First-principles data

crystal, symmetry, case, theory, remark, result
trigonal KRhSe2, "P-3m1, No. 164", -, DFT (PBEsol), -, calculated smallest direct gap 0.985 eV
tetragonal PtCu4, "I4/m, No. 87", "(121) surface plane, top layer PtCu4, then PtCu4", r2SCAN meta-GGA, -, outer atoms move out from slab middle (Cu) -0.03 Å; outer atoms move out from slab middle (Pt) -0.02 Å
tetragonal TiCoGa5, "P4/mmm, No. 123", "(113) surface plane, non-spin-polarized", r2SCAN meta-GGA, -, surface energy 1.1 J/m²
tetragonal LaIrAuGe2, "P4/nmm, No. 129", -, r2SCAN meta-GGA, -, mean Bader basin volume (La) 21.2 Å³; mean Bader basin volume (Ir) 23.1 Å³; mean Bader basin volume (Au) 22.6 Å³; mean Bader basin volume (Ge) 16.3 Å³
Sc4MgIr5, P4/mmm, -, r2SCAN meta-GGA, -, reflectance (450 nm) 36 %; reflectance (550 nm) 55 %; reflectance (633 nm) 65 %; reflectance (650 nm) 66 %
monoclinic Sr2LaPaP4, "P2/m, No. 10", -, r2SCAN+rVV10, -, volume 27 Å³ per atom
TiVI6, P-31m, -, r2SCAN + SOC, -, "orbital moments (spins along c, V) 0.017 μB; orbital moments (spins along c, I) 0.001 μB"
rhombohedral K3CrO3F3, "R3, No. 146", -, r2SCAN meta-GGA, -, nearest neighbours (Cr–O) 1.63 Å; nearest neighbours (Cr–F) 2.05 Å; nearest neighbours (K–F) 2.48 Å
hexagonal Zr3Ti3SiAs2, "P-62m, No. 189", -, DFT (PBEsol), -, lowest optical phonon at the zone centre (negative if imaginary) 145.1 cm⁻¹
orthorhombic Ta3Mo, "Immm, No. 71", "neutral missing tantalum atom (site 2 of 2), periodic cell with 36 atoms", r2SCAN meta-GGA, doubtful: the result may have an error that comes from the set-up or the analysis, mean outward shift of the defect site's first shell of neighbours -0.034 Å
triclinic K3Ge(OH)S3·H2O, "P-1, No. 2", "missing oxygen atom, 2i site, fractional coordinates 0.46, 0.51, 0.21, in equilibrium with the competing phases the host would decompose into", r2SCAN with HSE06 band edges, further charges may be stable, formation energy with Fermi level in mid gap 1.24 eV
tetragonal MnFe2Ni3, "P4/mmm, No. 123", -, MEAM (force field), -, lowest optical phonon at the zone centre (negative if imaginary) 131.5 cm⁻¹
hexagonal SrSi4O9, "P-6c2, No. 188", same cell size and shape as BaSi4O9, DFT (PBEsol), -, shear modulus (Hill average) 68.76 GPa; Young's modulus (Hill average) 173.8 GPa; elastic constant C11 200.8 GPa; elastic constant C12 57.11 GPa; elastic constant C13 81.32 GPa
orthorhombic Ti4Co3Cu, "Pmmm, No. 47", -, r2SCAN meta-GGA, -, site moments (Cu) -0.10 μB
BaLaGa, P4/nmm, -, r2SCAN+rVV10, -, nearest neighbours (La–Ga) 3.18 Å; nearest neighbours (Ba–La) 3.48 Å
orthorhombic YPS, "Pnma, No. 62", -, HSE06 + SOC, -, undoped Seebeck coefficient (600 K) -505 μV/K; undoped Seebeck coefficient (900 K) -388 μV/K